DFT results

1. glassy Se-S-Ge (35 at.% S and 26 at.% Ge, balance Se): r2SCAN with HSE06's shift (remark: a learned potential made the glass; this method failed a lab check: Tauc gap, between like materials) calculated optical band gap (Tauc) 2.08 eV
2. amorphous Al75Ba20Si5 oxide: r2SCAN with HSE06's shift (remark: a learned potential made the glass) calculated optical band gap (Tauc) 5.752 eV, refractive index n at λ = 633 nm 1.667
3. glassy Si₂₂B₁₁.₄Al₅.₉O₄₂.₅N₁₈.₂: r2SCAN with HSE06's shift (remark: a learned potential made the glass) calculated optical band gap (Tauc) 5.424 eV, refractive index n at λ = 633 nm 1.635
4. glassy B₁₇.₇Si₁₂.₁Al₁₀.₅O₄₅.₉N₁₃.₇: r2SCAN with HSE06's shift (remark: a learned potential made the glass) calculated optical band gap (Tauc) 5.88 eV, refractive index n at λ = 633 nm 1.627
5. glassy Si₃₄.₁Y₈O₁₃.₃N₄₄.₆: r2SCAN with HSE06's shift (remark: a learned potential made the glass) calculated optical band gap (Tauc) 4.207 eV, refractive index n at λ = 633 nm 2.035
6. glassy S-Sb-Ge (36 at.% Sb and 24 at.% Ge, balance S): r2SCAN with HSE06's shift (remark: a learned potential made the glass; this method failed a lab check: Tauc gap, between like materials) calculated optical band gap (Tauc) 0.687 eV
7. glassy La-Al-Hf-Nb-O (cation ratio La:Al:Hf:Nb = 43:23:20:14): r2SCAN with HSE06's shift (remark: a learned potential made the glass) calculated optical band gap (Tauc) 4.654 eV, refractive index n at λ = 633 nm 2.017
8. glassy Al-Si-B-O (cation ratio Al:Si:B = 63:22:15): r2SCAN with HSE06's shift (remark: a learned potential made the glass) calculated optical band gap (Tauc) 6.135 eV, refractive index n at λ = 633 nm 1.595
9. glassy Te-Ge-Sn (24 at.% Ge and 8 at.% Sn, balance Te): r2SCAN with HSE06's shift (remark: a learned potential made the glass; this method failed a lab check: Tauc gap, between like materials) calculated optical band gap (Tauc) 0.387 eV
10. glassy Si₂₅.₅B₁₆.₃O₂₃.₉N₃₄.₄: r2SCAN with HSE06's shift (remark: a learned potential made the glass) calculated optical band gap (Tauc) 4.746 eV, refractive index n at λ = 633 nm 1.749